Computed values

Y2Ca (I4/mmm, no. 139) by r²SCAN → number of interstitial electrons per formula unit 0.45
Be (P63/mmc, no. 194) by r²SCAN → number of interstitial electrons per formula unit 1.27